Computed values

crystal	symmetry	case	theory	remark	result
Rb2Bi2(SeO3)3F2	Cm	interstitial O, in the growth that favours it most	r2SCAN with HSE06 band edges	further charges may be stable	formation energy E$_f$ of the defect with charge +1 for a Fermi level at the top of the valence band 1.68 eV; formation energy E$_f$ of the defect with charge 0 for a Fermi level at the top of the valence band 2.52 eV; formation energy E$_f$ of the defect with charge -2 for a Fermi level at the top of the valence band 5.52 eV
ordered CdSe$_{0.75}$S$_{0.25}$	Pmn2$_1$	In-on-Cd substitution (InCd), 2a site (0, 0.83, 0.48), most favorable growth conditions for the defect	r2SCAN+rVV10 with HSE06 band edges	-	formation energy E$_f$ of the defect with charge +1 for a Fermi level at the top of the valence band -1.34 eV; formation energy E$_f$ of the defect with charge 0 for a Fermi level at the top of the valence band 0.37 eV